Computed values

rhombohedral Cu3Pd (R-3m) by PET-OMat-S (machine-learned potential) (remark: without LO-TO splitting) → highest Γ-point phonon frequency 251 1/cm
trigonal K4Hf5O12 (P-3m1) by r²SCAN (remark: without LO-TO splitting) → highest Γ-point phonon frequency 898 1/cm